First-principles data

formula, symmetry, case, functional, work function φ [eV]
LaZnGa(10-10), No. 194, terminated by a half-occupied layer of La over ZnGa, r2SCAN, 2.05
Pd₂SnSe₃(01-12), No. 164, -, r2SCAN, 5.12
TaW₂Mo₂(12-35), No. 166, -, r2SCAN, 4.09
Ta2NbRe2, I4/mmm, (107) surface, r2SCAN, 4.41
ordered Mg₀.₅Zn₀.₅Sc(110), No. 99, film 4.4 angstroms in thickness, HSEsol, 3.27
Ba₁₀Bi₄O₃(001), No. 139, terminated by Ba₂O over BaBi, r2SCAN+rVV10, 2.83
Ca₁₃Rh₂(111), No. 2, "terminated by Ca over Ca, Ca, Ca, Ca, Ca and Rh", r2SCAN, 2.60
NbSi(101), No. 63, -, r2SCAN, 4.37
FeCo₅, -, "(010) thin film, roughly 10 angstroms thick", PBEsol, 4.72
MgTa₂N₃(11-20), No. 193, -, r2SCAN, 3.46
ScNiC2, -, "(100) film, about 8 Å thick, with Co for the outermost Ni", PBEsol, 3.93
Ti₂Ni₂In(100), No. 136, NM calculation, r2SCAN, 3.85
TiNb₂CN₂(110), No. 139, film 4.3 angstroms in thickness, r2SCAN+SOC, 2.98
L12 Pt₃Cu(211), -, -, r2SCAN+rVV10, 5.36
ZrNi3Be2, Cmmm, "(100) surface, no spin", LDA, 4.64
MnFe₂B(110), No. 62, -, PBEsol, 4.94
Pt3Sb, I4/mmm, "(112) surface, ending in Pt over Sb", r2SCAN, 4.95
Y4PdGa12, Im-3m, "(110) surface, ending in 2 Ga over Y2Ga2", r2SCAN, 4.00
inverse perovskite La₃InN(100), -, terminated by LaIn over La₂N, r2SCAN+rVV10, 2.92
SrNb₈O₁₄(010), No. 55, terminated by a half-occupied layer of O over O, r2SCAN, 5.35
Nb₂MoRh(001), No. 123, terminated by Nb over Mo, r2SCAN, 3.79
η-Ti₄Ni₂O(110), -, terminated by 2 Ti over TiO, r2SCAN, 3.53
Ti2Pt3, Cmcm, "(001) surface, 6.9 Å film", vdW-DF-cx, 4.20
ScZrAu₂Ga₂(10-10), No. 187, terminated by a half-occupied layer of Au over ScZr, r2SCAN, 4.52
B32 NaIn(110), -, terminated by NaIn over NaIn, r2SCAN, 3.31
AgZn₂GaSe₄(100), No. 6, terminated by a half-occupied layer of Ag over Zn, r2SCAN, 4.17
NbNi8, -, "(100) film, about 11 Å thick ({110} on the underlying cubic axes), with Co for the outermost Ni", PBEsol, 4.65
TiCoNi₄Al₄(010), No. 8, film 8.1 angstroms in thickness, r2SCAN, 4.74
Ca₂IrZn₆(0001), No. 164, film 17.9 angstroms in thickness, vdW-DF-C09, 3.54
SrCu2GeSi, I4mm, "(001) surface, ending in Sr over Si", r2SCAN, 2.47
Ti₃BO(121), No. 62, -, r2SCAN, 3.15
La₂₁Mn₈C₁₂Bi₇(110), No. 225, terminated by 2 Bi over 2 La and 4 La, r2SCAN, 2.94